formula & symmetry & system & method & remark & ΔE vs. P2/m order [meV per atom] \\
\hline
Y4SiPTeSe & Imma & C2/m order with 50% unlike pairs & HSE06 & doubtful: it includes the strain energy of another functional's geometry & 2.120 \\